DFT results

When CaIn₂Si₂ (P4mm) is calculated with r2SCAN, the unit-cell volume (Z = 1) is 139.3 Å³.
When LuAgF₄ (P1̄) is calculated with HSE06, the unit-cell volume (Z = 6) is 460.8 Å³.